Computed values

Q: What does r2SCAN+SOC give for Pd₅PtGe₃ (Amm2)?
A: The unit cell volume is 272.6 Å³ and the number of formula units Z is 2.

Task: estimate the HSE06+D3 result for C₆H₄BClF₃AsO₂ (C2/c).
Answer: unit cell volume (144 atoms) 2033 Å³